Calculated properties

We ran GGA-PBEsol on tetragonal TaNb<sub>2</sub>Mn<sub>3</sub> in #139 (I4/mmm order with 56% unlike pairs) and found that its volume is 13.9 Å³ per atom.

When tetragonal Ca<sub>2</sub>Rh<sub>5</sub>B<sub>2</sub>Sb in #127 is calculated with r²SCAN, the interband ε2 (0.5 eV) is 55, the interband ε2 (0.75 eV) is 36, the interband ε2 (1 eV) is 21, the interband ε2 (1.25 eV) is 18, the interband ε2 (1.5 eV) is 16 and the interband ε2 (2 eV) is 19.